formula; space group; theory; total magnetic moment per formula unit [μB]
Pb2Rh3Lu; P-3m1; r²SCAN; 0.00
Re2Mo2CN; P-6m2; r²SCAN; 0.00
Al2GeI8; C2/m; r²SCAN+rVV10; 0.00
Co2V2O11Se2; P21/m; r²SCAN+U; 0.00